r²SCAN gives ordered Hf0.5Ti0.5Fe2 in P-3m1, No. 164 a DOS at the Fermi level of 0.50 per eV per atom.

PET-OMat-S (machine-learned potential) gives Au2ZnGeTe4 in I-4 a formation energy per atom of -0.16 eV per atom.

r2SCAN+D4 predicts that a neutral P vacancy in BSiPN4 in R3 (49-atom cell) has a total spin moment per cell of 1 Bohr magnetons and a largest local spin magnetic moment μ_spin of 0.167 Bohr magnetons.

r²SCAN predicts that Ca2Zn2Sn in Immm, No. 71 has a CIELAB lightness of 83, a colour parameter a* of -2, a b* of 6 and a CIELAB chroma of 6.

r2SCAN+rVV10 gives Cs2CuCl3F in Immm a mh* (∥ b) of 1.1 m_0 and a hole effective mass along a of 4.3 m_0.

r²SCAN predicts that HfNbSn4 in I4/mcm has an optical reflectivity R at 450 nm of 53 %, an optical reflectivity R at 550 nm of 53 %, an optical reflectivity R at 633 nm of 53 % and an optical reflectivity R at 650 nm of 54 %.

r²SCAN predicts that Ca3Au3Al8 in C2/m, No. 12 has a bulk modulus K of 80 GPa.

r²SCAN gives Y5SiSe4 in I4/m, No. 87 a crystal density of 5.395 g/cm^3, a mean nearest-neighbor separation of 2.834 Å, a unit-cell parameter a of 9.177 Å, a lattice parameter c of 5.764 Å and an avg. NN distance at the Si site (4 neighbors) of 2.783 Å.

r2SCAN+rVV10 gives NdGaSi2O7 in P21/c, No. 14 (remark: 4f moments left out) a net magnetic moment μ of 0.00 μB per atom.

r²SCAN gives Mg2Hf2Zr in I4/mmm, No. 139 an imaginary dielectric function ε2 (interband only) at 0.5 eV of 59, an imaginary dielectric function ε2 (interband only) at 0.75 eV of 50, an imaginary dielectric function ε2 (interband only) at 1 eV of 46, an imaginary dielectric function ε2 (interband only) at 1.25 eV of 39, an imaginary dielectric function ε2 (interband only) at 1.5 eV of 37 and an imaginary dielectric function ε2 (interband only) at 2 eV of 22.

HISS+SOC gives HfZnBi in I4/mmm, No. 139 a density of states N(E) averaged over approximately EF ± 0.2 eV of 0.359 states/eV per atom.

r2SCAN+U predicts that CrZrSbO6 in P42nm, No. 102 has a conduction-band effective mass of 2.20 m_0.

SCAN+rVV10 predicts that Na3ReH6 in Fm-3m has a net magnetic moment μ of 0.20 μB per atom.

r2SCAN with HSE06 band edges gives La vacancy in La3AgSiS7 in P63 (remark: further charges may be stable) a number of unpaired electrons (q = +3) of 0.00, a number of unpaired electrons (q = +1) of 0.00, a number of unpaired electrons (q = -2) of 1 and a number of unpaired electrons (q = -3) of 0.00.

r²SCAN gives Bi2ZnS4 in C2/m, No. 12 a me* (DOS) of 0.63 m_0, a Nc at 300 K of 1.3e+19 per cm³, a gap to the next-higher conduction band of 0.10 eV, a hole eff. mass of 0.96 m_0, a hole density-of-states effective mass of 1.7 m_0 and a 300 K effective density of valence-band states NV of 5.4e+19 per cm³.

r2SCAN+rVV10 gives CdInAsS in R3m, No. 160 an absolute value of eQV_zz/h at the sulfur nucleus of 2.70 MHz and a max. NQR freq. (S) of 1.35 MHz.

r²SCAN gives NaNiGa2Al4 in P4/mmm, No. 123 a lowest principal resistivity ρ_min at 300 K (phonon scattering only) of 8.83 uOhm cm, a resistivity anisotropy ρ_max/ρ_min of 2.01, a r2SCAN electron-phonon resistivity at 77 K in the Ziman approximation of 1.30 uOhm cm, a r2SCAN relative temperature coefficient of the electron-phonon resistivity, d(ln ρ)/dT, at 300 K of 0.385 % per K, a Drude momentum relaxation time at T = 300 K calculated with r²SCAN of 13.6 fs and an unscreened plasma frequency ωp from the r²SCAN functional of 5.83 eV.

r²SCAN predicts that YRh2Sn in Fm-3m has an electron occupation of the 5p subshell per tin atom of 2.7 and an occupied Sn 5p band center relative to the Fermi level of -3.77 eV.

HSE gives an interstitial nitrogen atom (N_i) in 2H-WSe2 a zero-phonon transition energy for electron capture by the q = 0 defect of 0.77 eV, a lattice relaxation energy for electron capture by the 0 charge state of 0.10 eV, a mean phonon energy ħω for electron capture at q = 0 of 33 meV, a classical barrier for nonradiative electron capture in the 0 charge state of 1.21 eV, an emission maximum assuming radiative electron capture by a center of charge 0 of 0.68 eV and a luminescence band width at 300 K for capture of an electron by the defect with charge 0 of 0.18 eV.

HSE gives Na3ErV2O8 in P21/c, No. 14 a high-frequency dielectric constant of 3.11, a refractive index (RI) of 1.76, an optical anisotropy Δn of 0.042, an electronic zero-frequency reflectivity R(0) of 0.076 and a clamped-ion polarisability of 18.6 Å³ per formula unit.

r²SCAN predicts that La2RhPdP2O2 in P-4m2, No. 115 has a bare plasma frequency ωpl of 3.89 eV, a root-mean-square Fermi velocity of 5.34 ×10⁵ m/s, a product of electrical resistivity ρ and carrier mean free path λ of 17.5 ×10⁻¹⁶ Ω m², a lowest Drude plasma frequency of 0.35 eV, a maximum plasma frequency of 4.76 eV and a resistivity × MFP along the best axis of 11.7 ×10⁻¹⁶ Ω m².

r²SCAN gives VCrB3 (010) in Cmcm, No. 63 (Cr termination above B) an outward displacement of the outermost Cr atoms relative to the slab centre of 0.04 Å.

r²SCAN gives LuAlWO6 in P312, No. 149 (keeping the LaAlWO6 lattice) a mean nearest-neighbor separation of 1.990 Å and an avg. NN distance at the Lu site (6 neighbors) of 2.378 Å.

r2SCAN+rVV10 gives In2SnSe in I-42d, No. 122 an In-5s N(EF) per eV per In atom of 0.00, an In-5p N(EF) per eV per In atom of 0.001, a Sn-5s N(EF) per eV per Sn atom of 0.00, a Sn-5p N(EF) per eV per Sn atom of 0.005 and a Se-4p N(EF) per eV per Se atom of 0.002.

r2SCAN, at 300 K with vibrations predicts that SrN2 in I4/mmm, No. 139 has a phonon-corrected volume V at 300 K from the r2SCAN meta-GGA of 15.74 A^3/atom.

r2SCAN+rVV10 gives C16H20CuMo6N6O22 in P-1, No. 2 a net magnetic moment μ of 0.01 μB per atom.

r²SCAN predicts that TaV2Mo in P4/mmm, No. 123 has a Ta-5d N(EF) per eV per Ta atom of 0.86, a V-3d N(EF) per eV per V atom of 1.22 and a Mo-4d N(EF) per eV per Mo atom of 0.71.

GGA-PBEsol gives chalcopyrite ZnGeP2 in I-42d (+1.12% shear strain between [100] and [001]) a strain energy of 0.509 meV atom⁻¹ and a shear component of the stress tensor of 0.740 GPa.

r²SCAN gives a neutral germanium monovacancy (V_Ge) in Ba3Al2Ge2 in Immm, No. 71 (Ge-rich limit) a formation energy of 2.76 eV.

r²SCAN predicts that Sr3CaU2N6 in C2/m, No. 12 has a calculated minimum direct band gap of 0.50 eV and a calculated Eg (with SOC) of 0.36 eV.

r²SCAN gives YPd2P2 in P4/nmm an optical reflectivity R at 450 nm of 47 %, an optical reflectivity R at 550 nm of 47 %, an optical reflectivity R at 633 nm of 45 % and an optical reflectivity R at 650 nm of 47 %.

r2SCAN+rVV10 with HSE06 band edges predicts that an arsenic dopant on a selenium site (As_Se) in zincblende CdSe in F-43m, No. 216 has a number of unpaired electrons (q = +1) of 2, a number of unpaired electrons (q = 0) of 1 and a number of unpaired electrons (q = -1) of 0.00.